Computed values

[DFT-LDA] PdRu₆Sn₄ [P3m1, No. 156]: magnetization M = 0.00 μ_B/atom
[r2SCAN meta-GGA] Y₂BiF₁₁ [Ibam, No. 72]: computed E_g^dir (with SOC) = 2.03 eV
[r²SCAN+rVV10] Cs₃Ac₃PaS₈ [R3̄m, No. 166]: cell volume per atom = 35.8 Å^3/atom
[r2SCAN meta-GGA] α-tetragonal B: electron occupation of the 2p subshell per boron atom = 2.3, centroid of the occupied B 2p PDOS (E_F = 0) = -4.11 eV
[r²SCAN+rVV10 with HSE06 band edges] P-3m1 La2O2S(0001) on F-43m InP(111)B: valence-band offset (film minus the substrate) = -1.59 eV, conduction-band offset (film minus the substrate) = 1.11 eV
[r²SCAN + SOC] CuIn₃Sb₂Te₂ [P4̄m2, No. 115], mobile electrons (remark: The undoped crystal's own electrons and holes change the coefficient by 10 μV/K or more up to 10¹⁸ per cm³ at 600 K and up to 10¹⁹ at 900 K, and the second set's often at heavier doping and lower temperature too. Those values hang on the gap, and on giving electrons and holes the same relaxation time. r2SCAN usually makes a gap too narrow): maximum power factor per unit relaxation time (PF/τ) at room temperature = 2.9 ×10¹⁰ W/(m K² s), maximum power factor per unit relaxation time (PF/τ) at 600 K = 12 ×10¹⁰ W/(m K² s), maximum power factor per unit relaxation time (PF/τ) at 900 K = 27 ×10¹⁰ W/(m K² s)
[HSE06 hybrid DFT] AgSbSe [Pnma, No. 62], uniaxial strain ε = +1.6% along [001]: computed minimum direct energy gap = 0.677 eV
[r2SCAN meta-GGA] LaNi3Ga2 [P6/mmm]: CIELAB lightness L* = 73, CIE a* = 8, yellowness (b*) = 1, CIELAB chroma = 8
[r2SCAN meta-GGA] Mn2Sb3 [R-3c]: electron occupation of the 3d subshell per manganese atom = 5.6, centroid of the occupied Mn 3d PDOS (E_F = 0) = -3.15 eV, electron occupation of the 5s subshell per antimony atom = 1.8, centroid of the occupied Sb 5s PDOS (E_F = 0) = -9.42 eV, electron occupation of the 5p subshell per antimony atom = 3.6, centroid of the occupied Sb 5p PDOS (E_F = 0) = -2.90 eV
[r2SCAN meta-GGA] Mg₄HfAu₅ [P4/mmm, No. 123]: intensity reflection coefficient at 450 nm = 72 %, intensity reflection coefficient at 550 nm = 78 %, intensity reflection coefficient at 633 nm = 78 %, intensity reflection coefficient at 650 nm = 79 %
[r²SCAN+U] Rb₂MnCl₂F₄ [I4/mmm, No. 139]: ΔE_f = -2.49 eV/atom
[r²SCAN+rVV10] MgZnSe2 [Pmn21]: incompressibility = 58 GPa
[r2SCAN meta-GGA] EuPdIn [P6̄2m, No. 189]: C11 = 100 GPa, C12 = 47.6 GPa, C13 = 57.7 GPa, C33 = 86.3 GPa, C44 = 35.7 GPa
[r2SCAN meta-GGA] LaRhGa [P4/nmm, No. 129]: free-carrier plasma energy without interband screening = 3.54 eV, unscreened plasma energy (minimum over polarisation directions) = 3.35 eV, lowest plasmon energy ħω_pl = 12.49 eV, opaque-surface solar absorptance α_sol = 46 %, visible light transmittance of a 10 nm film = 24 %, hyperbolic window width = 0.00 eV
[r2SCAN meta-GGA] YScNi2Ga2 [P-3m1]: computed band gap = 0.00 eV
[r2SCAN meta-GGA] TiNb₆V [Cmmm, No. 65]: Ti-site V_zz = 0.62 ×10²¹ V/m², asymmetry parameter η of the Ti EFG tensor = 0.53, absolute value of the nuclear quadrupole coupling constant of titanium = 3.73 MHz, highest nuclear quadrupole resonance frequency of titanium = 0.775 MHz, V-site V_zz = 1.07 ×10²¹ V/m², asymmetry parameter η of the V EFG tensor = 0.09